Crystal	Space group	System	Theory	Remark	Result
tetragonal LiNaRb2Te2	#115	-	PBEsol	-	static refractive index n(0) averaged over directions 2.105; birefringence (n_e − n_o) -0.053
tetragonal HfSi2Ti2	#127	neutral interstitial C, 30-atom cell, from the pure elements	HSE06	doubtful: it includes the strain energy of another functional's geometry	ΔE_f 0.03 eV